{"compound": "PtTi2Se2Te4", "space_group": "P-6m2", "method": "PBEsol+DMFT", "max. long-lived d moment (PM state) [μ_B]": 0.163, "highest instantaneous on-site magnetic moment of the d electrons [μ_B]": 1.539, "quasiparticle mass enhancement": 1.140}
{"compound": "O9 Sr3 Ta2 V1", "space_group": "P-3m1, trigonal", "method": "HSE06", "calculated E_g [eV]": 1.53}
{"compound": "Hf2 Li1 N4 Pr1", "space_group": "Cmcm, orthorhombic", "method": "r2SCAN", "hole effective mass along the c axis [m_e]": 0.49, "hole eff. mass (a direction) [m_e]": 2.2, "m_h* along b [m_e]": 4.8}
{"compound": "Hf1 Se4 Sn1", "space_group": "P-1, triclinic", "method": "rVV10", "volume per atom [Å^3/atom]": 27.0}